Compound; Space group; Case; Functional; Remark; Result
TaRh₆Pt₂; C2/m; -; r2SCAN; -; "imaginary dielectric function ε2 (interband only) at 0.5 eV 232; imaginary dielectric function ε2 (interband only) at 0.75 eV 130; imaginary dielectric function ε2 (interband only) at 1 eV 78; imaginary dielectric function ε2 (interband only) at 1.25 eV 57; imaginary dielectric function ε2 (interband only) at 1.5 eV 47; imaginary dielectric function ε2 (interband only) at 2 eV 30"
FeV₂TeSe₅; Cm; -; LDA; -; "DOS within ~0.2 eV of EF 0.677 states/eV per atom; spin polarisation of the electronic states near the Fermi level -47.07 %; highest spin moment of any atom 2.149 μ_B"
LiCl·H2O; Cmcm; -; r2SCAN; -; "electron effective mass along the b axis 0.44 m_e; conduction-band effective mass along c 0.47 m_e; electron effective mass me* along the a direction 0.55 m_e"
MgTi₂O₄; Fd3̄m; +2% axial strain in the [001] direction; PBEsol; -; V/N 10.7 Å^3/atom
Sr₃Ti₂O₅F₄; I4/mmm; (001)-oriented surface, top layer F, then Sr, from the bulk band edges; HSE06; -; surface ionization energy 6.42 eV
La₂Fe₃Co; R3̄m; -; r2SCAN; -; "G 28.0 GPa; E 75.5 GPa; Poisson's ratio 0.35; calculated density 7.87 g/cm³; hydrostatic bulk modulus 81.5 GPa; universal elastic anisotropy index 0.05"
RhAgP₂O₈; C2/m; -; MACE-MPA-0 (machine-learned potential); -; V/N 13.0 Å^3/atom
NpBe₁₃; Fm3̄c; -; r2SCAN; -; total magnetic moment per atom 0.00 μB/atom
TaNb₅Ir₂; P4̄m2; -; r2SCAN; -; mean imaginary dielectric constant ε₂ due to interband transitions at wavelengths of 800 to 2500 nm 59
MgVP₄O₁₂; C2/c; -; r2SCAN+U and HSE06; -; "vibrational frequency with the highest IR intensity 998 cm-1; intensity of the strongest IR band 2200 km/mol; infrared intensity sum 12638 km/mol; maximum polar LO phonon wavenumber 1379 cm-1"
indium gallium zinc oxide; P2/m; Li-vacancy pair (Li_Zn–V_In), chemically ordered alloy; HSE06; Li_Zn–v_In can rearrange into a lower defect; "metastable transition level ε(2−/3−) measured from the VBM 1.43 eV; metastable transition level ε(2−/3−) measured down from the CBM 1.55 eV"
Y₂CuGa; P4/mmm; -; r2SCAN; -; "G 40.0 GPa; E 101 GPa; Poisson's ratio 0.27; calculated density 5.91 g/cm³; hydrostatic bulk modulus 72.5 GPa; universal elastic anisotropy index 0.08"
Cu2MgSnS4; I-42m; -; DD-r2SCANH with spin-orbit coupling; -; minimum direct energy gap less the fundamental gap with the dielectric-dependent hybrid DD-r²SCANH 0.00 eV
Ag₅Se₂Cl; C2/m; +0.8% (001) biaxial strain; PBEsol; doubtful: it relaxed to a cell whose proportions differ from the given one's by over 8%; computed bandgap energy 0.55 eV
(O₂)PbF₅; P1̄; -; r2SCAN+rVV10; -; "electron effective mass along a direction 20° from [111̄] 8.4 m_e; electron effective mass along a direction 20° from [011] 18 m_e"
crystalline TiWC2 on amorphous HfSiO4 with 4.5 O/nm² between them; -; -; r2SCAN; "a learned potential made the glass; this method failed its lab check"; effective work function 4.225 eV
Ti₂Ni₃Si; P6₃/mmc; -; r2SCAN; -; enthalpy of formation -0.64 eV/atom
W₃Sn; Pm3̄n; -; SCAN+rVV10; -; computed bandgap energy 0.00 eV
BaAl₂Te₄; Cccm; -; r2SCAN+rVV10; -; enthalpy of formation -1.06 eV/atom
ScIr2Al2; P4/mbm; -; r2SCAN; -; "bare conduction-electron plasma energy Ep 4.90 eV; minimum Drude plasma frequency over polarization directions 4.79 eV; lowest-energy plasmon 19.65 eV; negative of the ratio of the real to the imaginary part of the permittivity at 633 nm 0.23; percentage of solar radiation absorbed by an opaque slab 41 %; luminous transmittance of a 10 nm thick film 30 %"
CaBi₂NbO₈; Cmmm; -; r2SCAN; -; "EFG Vzz (Ca) 4.03 ×10²¹ V/m²; (Vxx − Vyy)/Vzz at the Ca site 0.33; Ca quadrupolar coupling constant CQ (absolute value) 3.98 MHz; highest nuclear quadrupole resonance frequency of calcium 0.843 MHz; EFG Vzz (Bi) 16.5 ×10²¹ V/m²; (Vxx − Vyy)/Vzz at the Bi site 0.65"
BaAl₅; P6/mmm; -; PBEsol; -; c-axis resistivity–mean free path product 28.12 10⁻¹⁶ Ω m²
BaSrP₂F₁₀; Imm2; in the unit cell of BaSrB₂F₁₀; WC; -; computed minimum direct band gap 4.162 eV
Ca2IrTaO6; P21/c; -; PBEsol; -; enthalpy of formation -2.50 eV/atom